First-principles data

We ran r2SCAN+rVV10 on Fm-3m TiN(100) on Fm-3m Rb2O(100) and found that its shortest distance across is 3.39 Å and its interface dipole is 1.35 eV.

We ran r2SCAN+SOC on Rb2CaCd2O4 (space group #12) and found that its valence spin splitting is 0.00 meV, its valence spin splitting coefficient α is 0.00 eV Å, its conduction spin splitting is 0.00 meV and its conduction spin splitting coefficient α is 0.00 eV Å.